1. rhombohedral N<sub>4</sub>Nb<sub>2</sub>S<sub>2</sub>Sc<sub>3</sub> (R-3m, rhombohedral): DFT-r2SCAN magnetic moment 0.00 μB per formula unit